DFT-PBEsol predicts that Co3Pt2 [P-3m1, trigonal] (+0.75% biaxial strain in the (0001) plane) has a mean in-plane stress (negative in compression) of 3.804 GPa.